formula & method & unit cell volume [Å³] & number of formula units Z & volume per atom [Å³] \\
\hline
eta-carbide-type OPt$_2$Zr$_4$ & r²SCAN & 1967 & 16 & 17.56 \\